First-principles data

| Compound | Space group | Method | Result |
|---|---|---|---|
| AlCuTe2 | I-42d, #122 | HSE06 hybrid DFT | conventional cell volume 442.7 Å³; number of atoms in the cell 16 |
| Co3RbO6 | C2/m, #12 | DFT (PBEsol) | conventional cell volume 266.0 Å³; number of atoms in the cell 20; volume per atom 13.30 Å³ |
| Nb9Ru7 | Pm-3m | DFT (PBE) | conventional cell volume (Z = 1) 258.7 Å³; volume per atom 16.17 Å³ |
| Be3MgGe2O8 | P3, #143 | r2SCAN+rVV10 | conventional cell volume 587.2 Å³; number of formula units Z 3; volume per atom 13.98 Å³ |
| NiVSi | Pnma, #62 | r2SCAN meta-GGA | conventional cell volume (12 atoms) 146.3 Å³ |
| Pb6C5Ge | P3m1, #156 | rVV10 | conventional cell volume 261.5 Å³; number of atoms in the cell 12; volume per atom 21.79 Å³ |
| SnMgBi2O6 | P2_1/c, #14 | r2SCAN meta-GGA | conventional cell volume (20 atoms) 255.4 Å³ |
| Pt3La3Sb4 | I-43d, #220 | r2SCAN meta-GGA | conventional cell volume (Z = 4) 1016 Å³ |
| Sr4As2ClBr | P2/m, #10 | PET-MAD-S 1.6 (machine-learned potential) | conventional cell volume 257.5 Å³; number of formula units Z 1; volume per atom 32.19 Å³ |
| RhY2Ge | Amm2, #38 | r2SCAN meta-GGA | conventional cell volume (Z = 2) 177.7 Å³; volume per atom 22.21 Å³ |
| Al2Ru | Pmmm | BEEF-vdW | conventional cell volume 85.13 Å³; number of formula units Z 2 |
| RaCd2As2 | P-3m1 | r2SCAN+rVV10 | conventional cell volume (5 atoms) 141.7 Å³ |
| BaAl4 | I4/mmm | DFT (PBEsol) | conventional cell volume 229.4 Å³; number of atoms in the cell 10 |
| ScCuBaS3 | Cmcm, #63 | r2SCAN meta-GGA | conventional cell volume 513.6 Å³; number of atoms in the cell 24; volume per atom 21.40 Å³ |
| TaTi2Si5Ge | P1, #1 | r2SCAN+D3(BJ) | conventional cell volume 127.3 Å³; number of formula units Z 1 |
| In2AuZr2 | I4_1/amd, #141 | r2SCAN meta-GGA | conventional cell volume (Z = 4) 453.6 Å³ |